PrCr2Al20 in Fd-3m | r²SCAN | unit cell volume: 2997 Å³ | number of formula units Z: 8 | volume per atom: 16.29 Å³
base-centered orthorhombic (BCO) nitinol | PBEsol | unit-cell volume: 106.3 Å³ | number of formula units Z: 4 | volume per atom: 13.28 Å³
chalcopyrite silver aluminum sulfide in I-42d | vdW-DF-C09 | cell volume (16 atoms): 337.2 Å³
cubic Ta₆GeSb in Pm-3 | PBEsol | cell volume (Z = 1): 139.1 Å³
trigonal Cr₅W₄ in P-3m1 | OFR2 | unit cell volume (Z = 1): 119.4 Å³
tetragonal VPt in P4/nmm | r²SCAN | unit cell volume (4 atoms): 57.78 Å³
orthorhombic Y₆Rh₂Al₅SnGe₄ in Amm2 | PBEsol | unit-cell volume: 702.7 Å³ | number of atoms in the cell: 36
PbSi4C in P3m1 | LDA | unit cell volume (12 atoms): 213.1 Å³